Simulation summary

r²SCAN predicts that Mn3Zr3S8 (R-3m) has an orbital-resolved DOS at E_F for Mn 3d (eV⁻¹ per Mn atom) of 0.13, an orbital-resolved DOS at E_F for Zr 4d (eV⁻¹ per Zr atom) of 0.96 and an orbital-resolved DOS at E_F for S 3p (eV⁻¹ per S atom) of 0.059.
DD-r2SCANH gives IrKSe2 (R-3m) a theoretical electronic band gap of 1.81 eV.
r²SCAN predicts that TiSrSi2O7 (C2) has an elastic stiffness constant C46 of 16.7 GPa.
r2SCAN+rVV10 with HSE06 band edges gives NbAs(001) on top of rhombohedral GeTe(11-20) (remark: this method failed a lab check: a barrier's change between two metals on one substrate) a Schottky barrier height for electrons of 0.66 eV.
r²SCAN gives CuGeON (Pmc21) an EFG tensor eigenvalue V_zz for Cu of -10.9 ×10²¹ V/m², a η_Q(Cu) of 0.54, an absolute value of eQV_zz/h at the copper nucleus of 57.9 MHz, a position of the highest-frequency peak in the copper NQR spectrum of 30.3 MHz, an EFG tensor eigenvalue V_zz for Ge of -5.20 ×10²¹ V/m² and a η_Q(Ge) of 0.70.
r2SCAN shifted to the HSE06 gap gives Sr4Ce3NpN8 (R-3m) a RI (long-wavelength limit) of 2.88, an optical dielectric constant of 8.31, a n(589 nm) of 2.80, a long-wavelength Δn of 0.313, a refractive-index anisotropy at 589 nm of 0.214 and a direct absorption edge (α = 1 μm⁻¹) of 1.22 eV.
r2SCAN+rVV10 gives orthorhombic zinc monoantimonide a smallest zinc–zinc separation d_min of 2.60 Å and a shortest Zn–Sb bond length of 2.62 Å.
r²SCAN gives PtCu6Zn2 (C2/m) an incompressibility of 161 GPa.
r2SCAN+U predicts that V4Cs2O9 (P4_2/m) has a CBM effective mass of 27.00 m_0.
r2SCAN+rVV10 gives C8H19NO8 (P-1) a convex hull distance ΔE_hull of 118 meV atom⁻¹, a crystal binding energy relative to isolated atoms of 4.35 eV atom⁻¹ and a D_calc of 1.55 g/cm³.
r²SCAN predicts that niobium digermanide (I4/mmm) has an EFG tensor eigenvalue V_zz for Nb of 2.37 ×10²¹ V/m², a η_Q(Nb) of 0.00, an absolute value of eQV_zz/h at the niobium nucleus of 18.3 MHz, a position of the highest-frequency peak in the niobium NQR spectrum of 3.05 MHz, an EFG tensor eigenvalue V_zz for Ge of 0.52 ×10²¹ V/m² and a η_Q(Ge) of 0.00.
DSH predicts that SnRbCsBrCl3I2 (C2) has a theoretical electronic band gap of 4.05 eV.
PBEsol+DMFT gives a neutral Rh vacancy (V_{Rh}) in Ga3NiRh2Hf3 (P31m) (simulation box of 27 atoms) a maximum dynamically screened moment of a d shell in the paramagnetic state of 0.047 Bohr magnetons and a largest equal-time local magnetic moment of any d shell of 1.235 Bohr magnetons.
HSE06 predicts that a Zn antisite on the Se site (Zn_{Se}) in BeZnSe2 (I-42d) has a (−/2−) double acceptor level above the valence band of 3.23 eV and a (−/2−) double acceptor level below the conduction band of 0.38 eV.
r2SCAN+rVV10 gives CuPd3Ba8 (R-3m) a volume per atom of 44.5 A^3/atom.
r²SCAN predicts that a random mixed crystal of CuGa(S1−xSex)2 (x = 0.104) (I-42d) has a mixing enthalpy of 3.0 meV atom⁻¹, an interaction parameter Ω of 0.065 eV per shared site, a D_calc of 4.55 g/cm³ and a relative excess volume V^E/V_Vegard of 0.0 %.
LDA predicts that InCu4Co (F-43m) (remark: not the ground state) has a net magnetic moment μ of 0.13 μB per atom.
r²SCAN gives PtCo2Rb2S4 (Fmmm) a shortest Co–S bond length of 2.24 Å, a shortest Pt–S bond length of 2.34 Å and a shortest Rb–S bond length of 3.40 Å.
r2SCAN+rVV10 gives LuPd(110)/SiO2(110) (I-42d) a shortest nearest-neighbor distance across the interface of 2.02 Å.
r²SCAN predicts that ZnFrBP2O8 (P-1) has a shortest B–O bond length of 1.46 Å, a shortest P–O bond length of 1.51 Å, a shortest Zn–O bond length of 1.92 Å and a shortest Fr–O bond length of 3.22 Å.
r²SCAN predicts that praseodymium tetraboride (P4/mbm) (remark: 4f levels left out) has a theoretical electronic band gap of 0.00 eV.
r2SCAN with HSE06 band edges predicts that N at the S position (N_{S}) in BeHgS2 (Pna2_1) (position 4a, x/a = 0.11, y/b = 0.16, z/c = 0.6) has a (+/−) transition level above the valence band of 0.59 eV and a (+/−) transition level below the conduction band of 1.99 eV.
r²SCAN gives Li as an interstitial at the interface of GaAs on Ge(001) (0.78×10¹⁴ per cm²) an E_seg (from bulk Ge) of -0.09 eV and an energy of segregation to the interface from within GaAs of -0.25 eV.
r²SCAN gives the (210) surface of LBO (LBO) a surface energy of 0.82 J m-2.
r²SCAN predicts that Ag2Pt5Pd4 (C2/m) has an Im ε_inter at ħω = 3 eV of 11 and an Im ε_inter at ħω = 5 eV of 4.9.
PET-OMat-S+D3(BJ) (machine-learned potential) predicts that KCaCoH6 (F-43m) has a v_L (polycrystal) of 5.214 km/s, an isotropic aggregate V_S of 2.894 km/s and a Debye temperature from elastic constants of 437.8 K.
r²SCAN gives orthorhombic copper(II) tantalate (at a temperature of 300 K) a median phonon mean free path for heat conduction of 29 nm, a median phonon group velocity (heat-carrying modes) of 3.3 km/s and a median phonon scattering time for heat-carrying modes of 8.2 ps.
HSE06 gives Mg at the Al position (Mg_{Al}) in AlInSb2 (I-42d) a (0/−) acceptor level above the valence band of 0.03 eV and a (0/−) acceptor level below the conduction band of 1.30 eV.
r2SCAN+rVV10 gives CaLa2S4 (Pnma) a CBM effective mass of 0.65 m_0.
r²SCAN gives AuIrTa (Imm2) an unscreened free-electron (Drude) plasma energy of 4.60 eV, a smallest principal Drude plasma energy ħω_p of 2.65 eV, a lowest plasmon frequency of 14.03 eV, an onset of interband transitions of 0.41 eV, a solar absorptance at zero transmittance of 47 % and a luminous transmittance T_lum for a 10 nm thin film of 19 %.
HSE06 gives Sn3PdSr3Ge2 (P-62m) a theoretical electronic band gap of 0.00 eV.
r2SCAN+rVV10 predicts that NiAl(110)/InGaO3(0001), lattice match 2 has a shortest nearest-neighbor distance across the interface of 1.78 Å and an interface dipole Δ of -0.966 eV.